At the r²SCAN level, Ti2AgNiAl2 (space group No. 187) shows a conventional cell volume of 90.70 Å³ and a number of atoms in the cell of 6.

At the r2SCAN+U level, Ba8Mn13Pt3O40 (space group P2/m) shows a conventional cell volume (64 atoms) of 838.4 Å³ and a volume per atom of 13.10 Å³.